Simulation summary

Formula	Symmetry	Case	Functional	Result
orthorhombic CaMnO<sub>3</sub>	Cmcm, orthorhombic	-	r2SCAN+U	magnetic moment 0.00 μB/atom
monoclinic Zn<sub>2</sub>PdCl<sub>6</sub>	C2/c, monoclinic	-	r2SCAN+rVV10	hole mass (at 11° from c) 8.2 m_e; hole mass (along b) 9.0 m_e; hole mass (at 11° from the normal to the bc plane) 17 m_e
YMnPt6	P4/mmm	-	r²SCAN	shear modulus 76.3 GPa; Young's modulus 203 GPa; Poisson ratio 0.33; density 16.9 g/cm³; hydrostatic bulk modulus 202 GPa; universal anisotropy index 0.35
monoclinic SrMg<sub>3</sub>Al<sub>2</sub>	C2/m, monoclinic	-	r²SCAN	elastic constant (C44) 27.9 GPa; elastic constant (C55) 27.5 GPa; elastic constant (C66) 35.6 GPa; elastic constant (C15) -9.6 GPa; elastic constant (C25) 2.9 GPa; elastic constant (C35) 0.3 GPa
rhombohedral TlBa<sub>2</sub>NbO<sub>6</sub>	R-3, rhombohedral	(01-12) surface	r²SCAN	surface energy 1.02 J/m2
AlSb(110) on top of Ca<sub>4</sub>Bi<sub>2</sub>O(001)	-	-	r2SCAN+rVV10 with HSE06 band edges	valence offset (film less substrate) -0.564 eV; conduction offset (film less substrate) 0.0673 eV
tetragonal Cs<sub>2</sub>UO<sub>4</sub>	I4/mmm, tetragonal	biaxial ε<sub>∥</sub> = +0.75%, (001) plane	GGA-PBEsol	static dielectric constant 13.0
tetragonal Co<sub>2</sub>Ti<sub>3</sub>N<sub>3</sub>	I4/mmm, tetragonal	-	r²SCAN	largest atomic moment 1.78 μB; magnetisation 0.49 T; size of the spin polarisation at Fermi level 15 %; lead of parallel spins over the best other order 7.7 meV per magnetic atom